We ran PET-MAD-S 1.6 (machine-learned potential) on ScPd₅Ge₂ (space group Immm) and found that its unit-cell volume (16 atoms) is 265.1 Å³ and its volume per atom is 16.57 Å³. When AgAl₂AsSe₂ (space group I4̄m2) is calculated with PET-OMat-S (machine-learned potential), the unit-cell volume is 297.2 Å³, the number of formula units Z is 2 and the volume per atom is 24.77 Å³. When Pt₂AlGe (space group Pmc2₁) is calculated with DFT (PBEsol), the unit-cell volume (8 atoms) is 126.2 Å³. When Sr₅B₃O₉F (space group Cm) is calculated with SevenNet-l3i5+D3(BJ) (machine-learned potential), the unit-cell volume is 533.8 Å³ and the number of atoms in the cell is 36. We ran DFT (PBEsol) on Sb₄O₅S₅ (space group P1̄) and found that its unit-cell volume (14 atoms) is 307.0 Å³ and its volume per atom is 21.93 Å³. When BaSrLa₈Mg₂ (space group I4/mmm) is calculated with r2SCAN meta-GGA, the unit-cell volume (24 atoms) is 921.4 Å³ and the volume per atom is 38.39 Å³. When C₈H₂₄La₂O₂₀P₄ (space group P1̄) is calculated with r2SCAN+rVV10, the unit-cell volume (Z = 1) is 559.7 Å³ and the volume per atom is 9.650 Å³. We ran PET-OMat-S (machine-learned potential) on Si₃Ge₉N₁₆ (space group P1) (remark: doubtful: the cell isn't fully relaxed) and found that its unit-cell volume is 341.7 Å³ and its number of formula units Z is 1. When Ba₃La₃AsP₂Se₃ (space group Cm) is calculated with HSE06 hybrid DFT, the unit-cell volume (24 atoms) is 772.5 Å³. We ran r2SCAN+rVV10 on C8H18ClLiN2O4 (space group Fdd2) and found that its unit-cell volume is 2486 Å³, its number of formula units Z is 8 and its volume per atom is 9.140 Å³. When CdZnS2 (space group Pna21) is calculated with PET-OMAD-S+D3(BJ) (machine-learned potential), the unit-cell volume is 338.7 Å³ and the number of atoms in the cell is 16. We ran r2SCAN+rVV10 on ZnMoO₄ (space group I4₁/a) and found that its unit-cell volume (24 atoms) is 262.4 Å³ and its volume per atom is 10.93 Å³. When HfPt₂In (space group P4/mmm) is calculated with DFT-LDA, the unit-cell volume is 70.35 Å³ and the number of formula units Z is 1. We ran DFT-LDA on Zr₃STe₅ (space group P3m1) and found that its unit-cell volume is 239.3 Å³ and its number of atoms in the cell is 9. When Y₅AlSe₄ (space group I4/m) is calculated with r2SCAN meta-GGA, the unit-cell volume is 495.6 Å³ and the number of atoms in the cell is 20. We ran DFT (PBEsol) on Cr₃C₂ (space group P4/mbm) and found that its unit-cell volume (10 atoms) is 82.41 Å³.